Computed values

Task: estimate the r2SCAN meta-GGA result for MgCuGa2 (P4/mmm).
Answer: unit cell volume (4 atoms) 62.60 Å³ and volume per atom 15.65 Å³

Task: estimate the DFT (PBEsol) result for CTi2 (P-3m1, no. 164).
Answer: unit cell volume 38.84 Å³, number of atoms in the cell 3 and volume per atom 12.95 Å³

Task: estimate the HSE06 hybrid DFT result for Cu2MgSnSe4 (I-42m, no. 121).
Answer: unit cell volume (16 atoms) 388.6 Å³

Q: What does r2SCAN meta-GGA give for NaLiZnO2 (P3m1, no. 156)?
A: The cell volume V (5 atoms) is 53.50 Å³ and the volume per atom is 10.70 Å³.

Q: What does HSE06 hybrid DFT give for PuSn2 (Cmmm, no. 65) (remark: doubtful: it relaxed to a cell whose proportions differ from the given one's by over 8%)?
A: The unit-cell volume is 163.1 Å³ and the number of formula units Z is 2.

Task: estimate the MACE-MPA-0 (machine-learned potential) result for PtCo (C2/m).
Answer: unit-cell volume (Z = 4) 107.8 Å³

Q: What does PET-MAD-S 1.6 (machine-learned potential) give for LaSF (P63/mmc, no. 194)?
A: The unit cell volume is 117.1 Å³ and the number of atoms in the cell is 6.

Task: estimate the optB88-vdW result for V3Mo5 (Im-3m, no. 229).
Answer: cell volume V (Z = 2) 236.3 Å³

Task: estimate the r2SCAN meta-GGA result for Cs2Sc3F11 (Pmmm, no. 47).
Answer: cell volume (16 atoms) 301.1 Å³

Q: What does PET-OMat-S (machine-learned potential) give for Sr2YInTe4 (P2/m, no. 10)?
A: The volume of the unit cell is 285.6 Å³ and the number of formula units Z is 1.

Task: estimate the r2SCAN meta-GGA result for Pd21Sn2P6 (Fm-3m, no. 225).
Answer: cell volume V 1753 Å³ and number of atoms in the cell 116

Task: estimate the GFN1-xTB (tight binding) result for Mo3TeS2Se3 (Cm) (remark: doubtful: it relaxed to a cell whose proportions differ from the given one's by over 8%).
Answer: volume of the conventional unit cell 346.0 Å³ and number of atoms in the cell 18

Task: estimate the HISS result for Pt8AgAu (P2/m).
Answer: unit cell volume (Z = 1) 154.0 Å³

Task: estimate the PET-MAD-S 1.6 (machine-learned potential) result for In2AlP3 (P3m1, no. 156).
Answer: conventional cell volume 287.0 Å³, number of atoms in the cell 12 and volume per atom 23.92 Å³

Task: estimate the r2SCAN+SOC result for Sc3Zn2Ga (P-3m1).
Answer: unit cell volume (Z = 1) 111.0 Å³

Q: What does r2SCAN meta-GGA give for HgTiO3 (R-3c, no. 167)?
A: The volume of the conventional unit cell (hexagonal axes, Z = 6) is 342.6 Å³.

Task: estimate the DFT (PBEsol) result for Sn2Sb2Te3S2 (Cm, no. 8).
Answer: cell volume V (Z = 2) 533.3 Å³

Task: estimate the r2SCAN+rVV10 result for LiBa2BiO (P4/mmm).
Answer: cell volume 138.6 Å³, number of atoms in the cell 5 and volume per atom 27.71 Å³

Task: estimate the HISS result for Ni2AuAl (P4/mmm, no. 123).
Answer: volume of the conventional unit cell 50.39 Å³ and number of atoms in the cell 4

Q: What does DFT (PBEsol) give for Ta2NbCN2 (Amm2)?
A: The unit cell volume (12 atoms) is 137.3 Å³.

Task: estimate the rigid-ion Morse (force field) result for Ba2ZrSnO6 (Fm-3m, no. 225).
Answer: unit cell volume (40 atoms) 575.8 Å³

Task: estimate the r2SCAN+SOC result for Ta2HfSi2C5 (P3m1, no. 156).
Answer: conventional cell volume 129.2 Å³, number of atoms in the cell 10 and volume per atom 12.92 Å³

Task: estimate the r2SCAN+SOC result for ZnSnSb2 (I-42d, no. 122).
Answer: cell volume (Z = 4) 505.3 Å³

Q: What does PET-OMAD-S+D3(BJ) (machine-learned potential) give for BaZrAsPO8 (Cm, no. 8)?
A: The cell volume (Z = 2) is 359.2 Å³ and the volume per atom is 14.97 Å³.